According to HSE, UAg2K2Te4 in C2/m has a calculated least direct gap of 1.30 eV. According to r2SCAN+rVV10 with HSE06 band edges, Ba2SnO4 (001) on a tetragonal BaTiO3 (110) substrate, lattice match 3 has a valence offset (film less substrate) of 1.08 eV and a conduction offset (film less substrate) of 2.22 eV. At the r2SCAN+rVV10 level, calcium phosphide in C2/m (at 300 K) shows a lattice thermal conductivity of 2.8 W/(m K), an isotopically pure lattice thermal conductivity of 2.8 W/(m K), a lattice thermal conductivity in 100 nm grains of 2.0 W/(m K), a lattice thermal diffusivity of 2.0 mm²/s, an isochoric heat capacity of 1.42 MJ/(m³ K) and a heat capacity weighted anharmonic linewidth percent of frequency of 2.7. At the GGA-PBEsol level, Ga4IrRa in Pmma shows a volume of 21 Å³/atom. At the r2SCAN+rVV10 level, the Sn2TlMg2As5(1 0 0) surface in C222 shows a surface ionization energy of 4.3 eV. According to r²SCAN, Pd12ZrLa3 in P4/mmm has a unscreened plasma energy of free electrons of 3.79 eV, a lowest plasmon of 0.98 eV, a width of clear window above plasmon of 0.00 eV, a sunlight absorbed by an opaque piece of 51 %, a daylight through a 10 nm film of 14 % and a width of hyperbolic range of 0.00 eV. At the r2SCAN+rVV10 level, Hg3As2Br2 in P-1 shows a quadrupole coupling size (Br) of 219 MHz and a highest NQR line (Br) of 110 MHz. At the r²SCAN level, Os2Sr3O9 in R-3m shows a states at Fermi level with spin-orbit coupling of 0.44 per eV per atom. According to r²SCAN, Fe8Si2B3 in Pmmn has an elastic constant (C44) of 99.8 GPa, an elastic constant (C55) of 145 GPa and an elastic constant (C66) of 139 GPa. According to vdW-DF2, Ga4NP2Sb in P3m1 (+2% uniaxial strain along [1-100]) has a density of states within about 0.2 eV of the Fermi level of 0.109 states/eV per atom. At the r²SCAN level, CuPdCaP2 in I-4m2 shows a quadrupole coupling size (Cu) of 0.649 MHz, a highest NQR line (Cu) of 0.324 MHz, a field gradient Vzz (P) of 6.45 ×10²¹ V/m² and a field gradient's asymmetry (P) of 0.08. At the r²SCAN level, Ti3VZn2 in Cmmm shows a volume of 16 Å³/atom. According to r²SCAN, HfMgBi2O6 in R3 (at 300 K) has a lattice thermal conductivity within one 100 nm grain (a) of 1.9 W/(m K), a lattice thermal conductivity within one 100 nm grain (b) of 1.9 W/(m K) and a lattice thermal conductivity within one 100 nm grain (c) of 1.7 W/(m K). According to HSE, PdRuSc2 in P4/mmm has a bulk modulus of 136 GPa. According to r²SCAN, Ni5Cr3 in Cmmm has an absorption of a small sphere in water (400 to 700 nm) of 9.5 μm²/μm³ and an absorption of a small sphere in water (700 to 1350 nm) of 4.5 μm²/μm³. At the r2SCAN+rVV10 level, Fm-3m LaS(100) on R-3m Pt2Te3(0001) shows a work of separation of 1.01 J/m², a shortest distance across of 3.21 Å and a contact potential of -2.66 eV.